{"compound": "YMn6AlGe5", "space_group": "P-6m2", "method": "r2SCAN", "enthalpy of formation [eV per atom]": -0.3}
{"compound": "BaMg2Cu3", "space_group": "P4/mmm, No. 123", "method": "PBEsol", "enthalpy of formation [eV per atom]": 0.1}
{"compound": "HgInAlTe4", "space_group": "I-4, No. 82", "method": "HSE06", "enthalpy of formation [eV per atom]": -0.5}
{"compound": "Pt6AuAl", "space_group": "P4/mmm, No. 123", "method": "r2SCAN", "enthalpy of formation [eV per atom]": -0.3}
{"compound": "CaMg2Zn2Ga2", "space_group": "R-3m, No. 166", "method": "r2SCAN", "enthalpy of formation [eV per atom]": -0.3}
{"compound": "RhGe13Si17P", "space_group": "Pm, No. 6", "method": "r2SCAN", "enthalpy of formation [eV per atom]": 0.0}
{"compound": "Hf2ZrCr3N6", "space_group": "P-62m, No. 189", "method": "LDA", "enthalpy of formation [eV per atom]": -1.2}
{"compound": "Ca2Mn2CuNiAs4", "space_group": "I2_12_12_1, No. 24", "method": "PET-OMat-S (machine-learned potential)", "enthalpy of formation [eV per atom]": -0.5}
{"compound": "BaHfN2", "space_group": "P4/nmm, No. 129", "method": "r2SCAN", "enthalpy of formation [eV per atom]": -1.7}
{"compound": "Ba5(AsO4)2(SO4)S", "space_group": "Pm, No. 6", "method": "r2SCAN", "enthalpy of formation [eV per atom]": -2.5}
{"compound": "LaScO2Se", "space_group": "Cmcm, No. 63", "method": "r2SCAN", "enthalpy of formation [eV per atom]": -3.3}
{"compound": "Ti2MoN3", "space_group": "Immm", "method": "r2SCAN", "enthalpy of formation [eV per atom]": -1.4}
{"compound": "Sr3NbAl2O9", "space_group": "P-3m1, No. 164", "method": "BLYP", "remark": "doubtful: it includes the strain energy of another functional's geometry", "enthalpy of formation [eV per atom]": -3.0}
{"compound": "CaZn2", "space_group": "Imma, No. 74", "method": "r2SCAN", "enthalpy of formation [eV per atom]": -0.3, "measured": "formation enthalpy -22.5 kcal/mol (298 K)"}
{"compound": "CaMg5Rh6", "space_group": "Immm, No. 71", "method": "r2SCAN", "enthalpy of formation [eV per atom]": -0.4}
{"compound": "Co5Ni4Cu2Ag", "space_group": "Cm", "method": "r2SCAN", "enthalpy of formation [eV per atom]": 0.2}
{"compound": "Na2CdGeSe2Te2", "space_group": "Fmm2, No. 42", "method": "HSE06", "remark": "doubtful: it includes the strain energy of another functional's geometry", "enthalpy of formation [eV per atom]": -0.7}
{"compound": "WMoGeSi3", "space_group": "Amm2", "method": "TM", "remark": "doubtful: it includes the strain energy of another functional's geometry", "enthalpy of formation [eV per atom]": -0.5}
{"compound": "BaFe2Al3", "space_group": "Cmcm, No. 63", "method": "r2SCAN", "enthalpy of formation [eV per atom]": -0.2}
{"compound": "Rh2CuSi", "space_group": "P4/mmm", "method": "r2SCAN", "enthalpy of formation [eV per atom]": -0.5}
{"compound": "AuCoSe2", "space_group": "P6_3/mmc, No. 194", "method": "PBEsol", "enthalpy of formation [eV per atom]": -0.2}
{"compound": "MgAlPS", "space_group": "R3m, No. 160", "method": "r2SCAN", "enthalpy of formation [eV per atom]": -1.1}
{"compound": "NbGaF6", "space_group": "P312, No. 149", "method": "SevenNet-0 (machine-learned potential)", "remark": "doubtful: it relaxed to a cell whose proportions differ from the given one's by over 8%", "enthalpy of formation [eV per atom]": -2.7}
{"compound": "HfMo2TiO8", "space_group": "P2/m, No. 10", "method": "PBEsol", "enthalpy of formation [eV per atom]": -2.6}
{"compound": "Li4SrAs2", "space_group": "R-3m, No. 166", "method": "r2SCAN", "enthalpy of formation [eV per atom]": -1.0}
{"compound": "SrAg2S2", "space_group": "P-3m1", "method": "HSE06", "enthalpy of formation [eV per atom]": -1.0}
{"compound": "BaGa2Sb2", "space_group": "Pnma", "method": "r2SCAN+rVV10", "enthalpy of formation [eV per atom]": -0.7}
{"compound": "Cs2BaCdBr6", "space_group": "P21/c", "method": "r2SCAN+rVV10", "enthalpy of formation [eV per atom]": -1.9}
{"compound": "Hf3BC3", "space_group": "P4/mmm, No. 123", "method": "BLYP", "enthalpy of formation [eV per atom]": -0.9}
{"compound": "K4SiGeAs4", "space_group": "I222", "method": "SCAN+rVV10", "enthalpy of formation [eV per atom]": -0.5}
{"compound": "Co2Ge", "space_group": "Pnma, No. 62", "method": "r2SCAN", "enthalpy of formation [eV per atom]": 0.0}
{"compound": "Tl5Ce2F12", "space_group": "C2/m, No. 12", "method": "r2SCAN+U", "enthalpy of formation [eV per atom]": -3.0}